{"compound": "Yb2GaPO6", "space_group": "I4/m", "method": "r²SCAN", "energy above hull [meV/atom]": 365, "cohesive energy [eV/atom]": 5.27, "density [g/cm³]": 8.87, "formation energy with spin-orbit coupling [eV/atom]": -2.529}